TmV₆Sn₆ in P6/mmm, hexagonal by r²SCAN => electronic density of states N(E_F) with SO coupling 0.30 per eV per atom
TaPdGe in Pnma, orthorhombic by r²SCAN => electronic density of states N(E_F) with SO coupling 0.50 per eV per atom
PdPtSb2 in P-3m1 by r²SCAN => electronic density of states N(E_F) with SO coupling 0.47 per eV per atom
Ta₂PtS₆ in C2/m, monoclinic by r2SCAN+rVV10 => electronic density of states N(E_F) with SO coupling 0.12 per eV per atom, cohesive energy with SOC 5.40 eV/atom
AsTeO₅ in C2/c, monoclinic by r²SCAN => electronic density of states N(E_F) with SO coupling 0.06 per eV per atom
PaFeSi in Cmcm, orthorhombic by r²SCAN => electronic density of states N(E_F) with SO coupling 0.68 per eV per atom
Ca₃LaSn₂ in Pmc2₁, orthorhombic by r²SCAN => electronic density of states N(E_F) with SO coupling 0.43 per eV per atom
SrCuAgSn₂ in I-4m2, tetragonal by r²SCAN => electronic density of states N(E_F) with SO coupling 0.32 per eV per atom
Tl₅PaS₄ in C2/m, monoclinic by r2SCAN+rVV10 => electronic density of states N(E_F) with SO coupling 0.31 per eV per atom